Simulation summary

compound  symmetry  theory  energy above the hull (EAH) [meV/atom]  cohesive energy [eV per atom]  ρ [g/cc]  energy of formation including the spin-orbit interaction [eV per atom]
monoclinic YbReSi2O7  C2, monoclinic  r²SCAN  153  6.18  6.69  -2.651